Calculated properties

Q: What does DFT-r2SCAN give for Ta3Co2Si [Fd-3m]?
A: The volume of the unit cell is 1365 Å³ and the number of formula units Z is 16.

Task: estimate the DFT (LDA) result for LaSc2H3At6 [Cm].
Answer: conventional cell volume 628.1 Å³ and number of formula units Z 2

Q: What does DFT-PBEsol give for Sc2MnCo3 [P-3m1]?
A: The cell volume is 79.83 Å³ and the number of formula units Z is 1.

Q: What does r²SCAN+rVV10 give for BaRhPdBi2 [P21/m]?
A: The cell volume is 252.7 Å³ and the number of atoms in the cell is 10.

Task: estimate the r²SCAN+rVV10 result for Ag2CdIn2Sn [R3m].
Answer: unit cell volume (hexagonal axes) 423.5 Å³ and number of atoms in the cell 18

Task: estimate the PET-OMat-S+D3(BJ) (machine-learned potential) result for BaSrTi2O6 [Fm-3m].
Answer: cell volume (40 atoms) 498.1 Å³ and volume per atom 12.45 Å³

Q: What does MEAM (force field) give for Pt2Ni [I4/mmm]?
A: The unit-cell volume (Z = 2) is 81.99 Å³.

Q: What does DFT-r2SCAN give for CaIr2Al10 [Cmcm]?
A: The cell volume is 842.4 Å³, the number of formula units Z is 4 and the volume per atom is 16.20 Å³.

Task: estimate the DFT (LDA) result for IrRh2Pt [I-4m2].
Answer: volume of the unit cell 110.4 Å³, number of atoms in the cell 8 and volume per atom 13.81 Å³

Task: estimate the r²SCAN+D4 result for NbSeI3 [C2/c].
Answer: conventional cell volume (Z = 8) 1389 Å³

Task: estimate the r²SCAN+rVV10 result for BaAl2Te4 [P4/nbm].
Answer: conventional cell volume (14 atoms) 490.6 Å³

Q: What does DFT-r2SCAN give for SrHg [Pm-3m]?
A: The volume of the conventional unit cell (2 atoms) is 62.36 Å³ and the volume per atom is 31.18 Å³.

Q: What does DFT-r2SCAN give for CsMgF3 [Pm-3m]?
A: The volume of the unit cell (Z = 1) is 73.75 Å³.

Q: What does DFT-r2SCAN give for Zr18SnAs9Te17 [P3m1]?
A: The volume of the conventional unit cell (Z = 1) is 1232 Å³.

Task: estimate the DFT-r2SCAN result for KLaZr2O6 [Pmm2].
Answer: cell volume 142.1 Å³, number of atoms in the cell 10 and volume per atom 14.21 Å³

Task: estimate the DFT-r2SCAN result for MgCdZn5O7 [R3m].
Answer: volume of the conventional unit cell (hexagonal axes, 42 atoms) 522.4 Å³